First-principles data

At the a learned potential (on structures that it relaxed and DFT didn't) level, CaCdNb2O7 (space group Ima2) (ion: O, by: vacancy, directions: 1) shows an activation energy for oxygen migration by the vacancy mechanism along the most favourable path, from a machine-learned interatomic potential of 0.92 eV.